Ag2K2PuTe4 in C2/m, monoclinic by r²SCAN+rVV10 → conventional cell volume (18 atoms) 565.4 Å³